Computed values

According to PBEsol, W₄Mo₄CoNi [P1, triclinic] (remark: another spin order may be lower) has a magnetic moment of 1.64 μB per formula unit. At the PBE+U level, GdCo₃Ge₂ [P6̄2m, hexagonal] (remark: another spin order may be lower) shows a magnetic moment of 6.97 μB per formula unit. At the r2SCAN level, CeMg₂Ge₂ [P4/mmm, tetragonal] shows a magnetic moment of 0.00 μB per formula unit. According to r2SCAN, HfMn6Ga6 [Imm2] has a magnetic moment of 0.00 μB per formula unit. At the r2SCAN+D4 level, Bi2TeS5 [Cmcm] shows a magnetic moment of 0.00 μB per formula unit. At the r2SCAN level, YCoP [I4₁md, tetragonal] shows a magnetic moment of 0.67 μB per formula unit. At the r2SCAN+rVV10 level, LiCaAcN₂ [P3m1, trigonal] shows a magnetic moment of 0.00 μB per formula unit. At the r2SCAN level, Sm(OH)S·H2O [Cm] (remark: 4f moments left out) shows a magnetic moment of 0.00 μB per formula unit. According to r2SCAN+rVV10, Ag(TeO3)Cl [P-1] has a magnetic moment of 0.00 μB per formula unit. At the r2SCAN level, Mg11HgB18O39 [P3m1] shows a magnetic moment of 0.00 μB per formula unit. At the r2SCAN+rVV10 level, Hf₄C₃Sb [P6₃/mmc, hexagonal] shows a magnetic moment of 0.00 μB per formula unit. According to r2SCAN+rVV10, NaCaCl3 [R-3] has a magnetic moment of 0.00 μB per formula unit. At the r2SCAN+rVV10 level, KBaIr₄Sb₄ [Cmmm, orthorhombic] shows a magnetic moment of 0.00 μB per formula unit. At the RPBE level, TbMnO3 [Pnma] (remark: in its own antiferromagnetic order; 4f moments left out) shows a magnetic moment of 0.00 μB per formula unit. According to optB86b-vdW, CoAlRuCu [I4/mmm] (remark: another spin order may be lower) has a magnetic moment of 1.63 μB per formula unit. According to revTPSS, cubic LaFeO₃ (remark: another spin order may be lower) has a magnetic moment of 2.83 μB per formula unit. At the PBE level, CaLaCu₂O₄ [I4̄2m, tetragonal] shows a magnetic moment of 0.00 μB per formula unit. According to PBEsol, Ti₃N₂ [R3̄c, rhombohedral] has a magnetic moment of 0.00 μB per formula unit. According to r2SCAN, LiAgSn₂Te₃ [R3m, rhombohedral] has a magnetic moment of 0.00 μB per formula unit. According to WC, CoPt₅ [P6̄2m, hexagonal] (remark: another spin order may be lower) has a magnetic moment of 3.68 μB per formula unit. At the r2SCAN level, RbCdZrF₇ [P2₁/m, monoclinic] shows a magnetic moment of 0.00 μB per formula unit. According to r2SCANh, KPbBiTeO₆ [R3̄, rhombohedral] has a magnetic moment of 0.00 μB per formula unit. According to PBEsol, USb [Pm3̄m, cubic] has a magnetic moment of 2.77 μB per formula unit. At the r2SCAN+rVV10 level, (H3O)F [Pnma] shows a magnetic moment of 0.00 μB per formula unit. According to r2SCAN, La₂Cu₂Ga [Cmmm, orthorhombic] has a magnetic moment of 0.00 μB per formula unit. According to HSE06, KSiBO₄ [P6̄, hexagonal] has a magnetic moment of 0.00 μB per formula unit. According to PBE, VCrB₃ [Cmcm, orthorhombic] has a magnetic moment of 0.00 μB per formula unit. According to r2SCAN+D4, 2H-WS2 [P63/mmc] has a magnetic moment of 0.00 μB per formula unit. According to r2SCAN, AuAsO3 [Pnna] has a magnetic moment of 0.00 μB per formula unit. According to r2SCAN, Y₄Zn₂Bi₃ [P6₃/mmc, hexagonal] has a magnetic moment of 0.84 μB per formula unit. According to PBEsol, PdNi₃ [Pmmm, orthorhombic] (remark: another spin order may be lower) has a magnetic moment of 2.35 μB per formula unit. According to r2SCAN+rVV10, tetragonal NaBH₄ [P4₂/nmc, tetragonal] has a magnetic moment of 0.00 μB per formula unit.